Compound & Symmetry & System & Theory & Remark & Result & expt. \\
\hline
zirconium titanium zinc nitride ZrTi2ZnN & P4/mmm & - & r²SCAN & - & plasma frequency 3.02 eV; root-mean-square Fermi velocity 3.35 ×10⁵ m/s; λ × ρ0 19.6 ×10⁻¹⁶ Ω m²; min. plasma freq. 2.95 eV; ωp,max 3.14 eV; resistivity scaling figure of merit ρλ for the best axis 19.0 ×10⁻¹⁶ Ω m² & - \\
amorphous 66.7SiO2·14.8CaO·12.7ZnO·5.8B2O3 & - & - & r2SCAN with HSE06's shift & a learned potential made the glass & theoretical Tauc-plot optical bandgap 5.95 eV; index of refraction (n) for 633 nm light 1.548 & - \\
CaY4Te5 & I4/m & - & r2SCAN+rVV10 & - & N(EF) 0.50 per eV per atom & - \\
strontium calcium gold oxide Sr4CaAu2O8 & I4/mmm & - & r²SCAN & - & mean Bader basin volume V_Bader of Sr 15.8 Å3; mean Bader basin volume V_Bader of Ca 12.4 Å3; mean Bader basin volume V_Bader of Au 16.7 Å3; mean Bader basin volume V_Bader of O 13.8 Å3 & - \\
Cu2O3 & Fdd2 & (010) surface, 14.9 Å film & LDA & - & surface electron affinity (EA) 7.07 eV & - \\
Al3 Ga4 P3 Sb4 & R3m & +4.5% shear strain between [0001] and [1-100] & r²SCAN & - & lowest q = 0 optical phonon frequency ν_opt (minus sign if imaginary) 31.30 cm-1 & - \\
Hg2 Mg3 S2 Te3 & Imm2 & - & HSE06 & - & electron band mass 0.14 m_e & - \\
C1 Ni1 O3 & R-3c & - & vdW-DF3-opt2 & - & unit-cell parameter a 4.603 angstrom; c-axis length 14.561 angstrom & a = 4.598, c = 14.723 Å (calcite type, 299 K, X-ray diffraction) \\
CuSeO4 & Pnma & - & r²SCAN & - & electron band mass 12.00 m_e & - \\
O8 Sc1 Se2 V1 & P21/c & - & r²SCAN & - & elastic stiffness constant C44 26.0 GPa; elastic stiffness constant C55 33.3 GPa; elastic stiffness constant C66 38.7 GPa; elastic stiffness constant C15 7.6 GPa; elastic stiffness constant C25 -6.4 GPa; elastic stiffness constant C35 -3.9 GPa & - \\
As4 Cd1 In4 S1 & R3m & O atom occupying an As lattice site (O_As), site 3a at 0 0 0.95, in the growth that favours it most & r2SCAN+rVV10 with HSE06 band edges & - & defect formation energy at mid-gap 1.19 eV & - \\
Tl4Nb2S11 & P-1 & - & r2SCAN+rVV10 & - & elastic stiffness constant C24 1.2 GPa; elastic stiffness constant C25 2.5 GPa; elastic stiffness constant C26 -3.9 GPa; elastic stiffness constant C34 1.6 GPa; elastic stiffness constant C35 -4.7 GPa; elastic stiffness constant C36 1.4 GPa & - \\